According to vdW-DF3-opt2, Li$_6$GeSbSe$_2$ [I4/mmm] has a unit-cell volume of 367.2 Å³ and a number of formula units Z of 2.
At the DFT-PBEsol level, KLi$_2$As [R3m] shows a cell volume V (hexagonal axes) of 298.6 Å³, a number of formula units Z of 3 and a volume per atom of 24.88 Å³.
According to DFT (r2SCAN), La$_5$AsS$_4$ [I4/mmm] has a unit cell volume of 527.8 Å³ and a number of atoms in the cell of 20.
According to EAM (force field), FePdNi2 [R3m] has a unit cell volume (hexagonal axes) of 147.0 Å³ and a number of atoms in the cell of 12.
At the DFT-PBE level, PbAl$_2$HfO$_6$ [R32] shows a unit-cell volume (hexagonal axes, 30 atoms) of 323.4 Å³.
According to TM, Mg$_2$CdSe$_3$ [Cc] has a unit cell volume of 640.8 Å³ and a number of formula units Z of 4.
According to GFN1-xTB (tight binding), In$_4$GaP$_4$Sb [Imm2] has a volume of the unit cell of 535.7 Å³, a number of formula units Z of 2 and a volume per atom of 26.79 Å³.
At the DFT (r2SCAN) level, Pd$_3$SnO$_8$ [P2/m] shows a unit-cell volume (12 atoms) of 140.3 Å³.
At the DFT (r2SCAN) level, FeMo3S4 [P-1] shows a cell volume V (Z = 2) of 271.7 Å³.
At the DFT (r2SCAN) level, Gd$_2$Cu$_3$ [I4/mmm] shows a cell volume V (10 atoms) of 191.1 Å³.
According to DFT-PBEsol, CsMg$_4$PAs$_2$ [P4/mmm] has a unit-cell volume (8 atoms) of 205.3 Å³.
According to DFT (r2SCAN), Pb$_2$Cd$_3$SnTe$_6$ [P3m1] has a volume of the unit cell (12 atoms) of 371.3 Å³ and a volume per atom of 30.94 Å³.
According to PET-OMat-S (machine-learned potential), ZrCuGe [I4/mmm] has a unit-cell volume (12 atoms) of 198.9 Å³.
At the HISS+SOC level, In$_3$BN$_2$P$_2$ [P-4m2] shows a unit cell volume (8 atoms) of 130.6 Å³.
At the DFT (r2SCAN) level, PuCuHg [Imma] shows a cell volume V of 244.7 Å³ and a number of formula units Z of 4.
According to hybrid DFT (HSE06), Ni2ZnGe [Fm-3m] has a unit-cell volume of 190.1 Å³, a number of formula units Z of 4 and a volume per atom of 11.88 Å³.
According to HSE06+D3, C$_6$H$_{17}$SbN$_2$O$_5$ [P-1] has a unit cell volume of 534.6 Å³ and a number of formula units Z of 2.
At the DFT (r2SCAN) level, Sr$_6$Rh$_5$O$_{15}$ [R32] shows a volume of the unit cell (hexagonal axes, 78 atoms) of 1057 Å³.
According to BEEF-vdW, SrLaInSn [F-43m] has a unit cell volume (Z = 4) of 521.6 Å³.
At the DFT (r2SCAN) level, MnZnGa [Cmcm] shows a volume of the conventional unit cell (Z = 4) of 173.6 Å³.
According to r²SCAN+D3(BJ), GaSeF [Pnnm] has a unit cell volume of 229.7 Å³ and a number of formula units Z of 4.
According to r²SCAN+D3(BJ), CuAu-ordered copper aluminum selenide has a cell volume V (4 atoms) of 84.35 Å³.
According to DFT-PBEsol, Heusler TaNi$_2$Al has a unit cell volume (16 atoms) of 207.5 Å³.
According to HSE06+D3(BJ), ordered SnS$_{1.75}$Se$_{0.25}$ [Cm] has a unit cell volume (24 atoms) of 533.9 Å³ and a volume per atom of 22.25 Å³.